Formula	Space group	Functional	Remark	Result
HfIn$_{2}$ZnO$_{6}$	R-3, #148	SevenNet-l3i5 (machine-learned potential)	-	unit-cell volume (hexagonal axes, Z = 3) 389.4 Å³; volume per atom 12.98 Å³
HgRb$_{2}$O$_{2}$	I4/mmm, #139	r2SCAN	-	unit-cell volume (10 atoms) 243.7 Å³
Ga$_{2}$ZrHf	P2$_{1}$/c, #14	PET-MAD-S 1.6 (machine-learned potential)	-	unit-cell volume 301.3 Å³; number of formula units Z 4
NiLuSi$_{2}$	Cmcm, #63	SevenNet-l3i5 (machine-learned potential)	doubtful: it relaxed to a cell whose proportions differ from the given one's by over 8%	unit-cell volume 249.5 Å³; number of atoms in the cell 16
Sr$_{6}$SiGeO$_{2}$	P4/mmm, #123	r2SCAN	-	unit-cell volume 257.1 Å³; number of atoms in the cell 10
In$_{2}$Rh	Fm-3m, #225	PBEsol	-	unit-cell volume 248.8 Å³; number of formula units Z 4
Y$_{5}$Si$_{3}$C	P6$_{3}$/mcm, #193	r2SCAN	-	unit-cell volume (18 atoms) 400.3 Å³
GeNbTe$_{3}$	P3m1, #156	r2SCAN+D4	-	unit-cell volume (5 atoms) 140.9 Å³; volume per atom 28.18 Å³
Ga2Al5As2Sb5	R3m	PBEsol	-	unit-cell volume (hexagonal axes, Z = 3) 1140 Å³
TiZr$_{2}$N	Immm, #71	PBEsol	-	unit-cell volume 131.6 Å³; number of formula units Z 2
GaInAs$_{2}$	P3m1, #156	PBE	-	unit-cell volume 213.7 Å³; number of atoms in the cell 8
TiNb2O5	P1	r2SCAN+U	-	unit-cell volume 181.9 Å³; number of atoms in the cell 16; volume per atom 11.37 Å³
TiO$_{4}$C	P2$_{1}$2$_{1}$2$_{1}$, #19	r2SCAN	-	unit-cell volume (24 atoms) 335.0 Å³; volume per atom 13.96 Å³
Mg$_{2}$CaSeS$_{2}$	Immm, #71	r2SCAN	-	unit-cell volume (Z = 2) 246.7 Å³; volume per atom 20.56 Å³
Mo$_{2}$TiZrSi$_{4}$	Pmm2, #25	optB88-vdW	-	unit-cell volume 129.1 Å³; number of formula units Z 1; volume per atom 16.14 Å³
W2Co2CS	Pmn21	SevenNet-0 (machine-learned potential)	-	unit-cell volume 140.0 Å³; number of atoms in the cell 12; volume per atom 11.67 Å³
Ag3InAl2Se6	I-4	r2SCAN	-	unit-cell volume 1234 Å³; number of formula units Z 4
NiMnFe	Fmm2, #42	PBE	-	unit-cell volume 132.6 Å³; number of formula units Z 4
scandium monotelluride (ScTe)	Fm-3m, #225	r2SCAN+rVV10	-	unit-cell volume 201.2 Å³; number of atoms in the cell 8; volume per atom 25.15 Å³
PtCo$_{3}$	Imm2, #44	r2SCAN	-	unit-cell volume (Z = 2) 96.48 Å³; volume per atom 12.06 Å³
HgCs$_{4}$As$_{2}$	R-3m, #166	r2SCAN+rVV10	-	unit-cell volume (hexagonal axes, 21 atoms) 972.7 Å³
Al$_{2}$NiCo	P2$_{1}$, #4	WC	-	unit-cell volume (Z = 2) 96.12 Å³
Y2Te2S	Pnma	r2SCAN+rVV10	-	unit-cell volume 541.8 Å³; number of formula units Z 4
SOD-magnesium monoxide	-	PBE	-	unit-cell volume (Z = 6) 178.2 Å³
Al$_{2}$Ga$_{3}$Ba	I4/mmm, #139	r2SCAN	-	unit-cell volume 547.2 Å³; number of formula units Z 4
TeO2	Pnma	r2SCAN+rVV10	-	unit-cell volume 169.8 Å³; number of formula units Z 4; volume per atom 14.15 Å³
CuAu$_{2}$Co$_{2}$Sb	P-6m2, #187	PBEsol	-	unit-cell volume 88.16 Å³; number of formula units Z 1
Na5Ni3O8	C2/m	r2SCAN	-	unit-cell volume 318.1 Å³; number of formula units Z 2
seligmannite (CuPbAsS$_{3}$)	-	vdW-DF-cx	-	unit-cell volume (Z = 4) 525.4 Å³
Pb$_{3}$S$_{2}$I$_{2}$	C2/m, #12	rev-vdW-DF2	-	unit-cell volume 453.0 Å³; number of formula units Z 2
Ge4Se3S	Pmn21	HSE06	-	unit-cell volume 365.3 Å³; number of formula units Z 2; volume per atom 22.83 Å³
AgLi$_{5}$Y$_{4}$La$_{2}$	I4/mmm, #139	r2SCAN	-	unit-cell volume (Z = 2) 639.5 Å³; volume per atom 26.65 Å³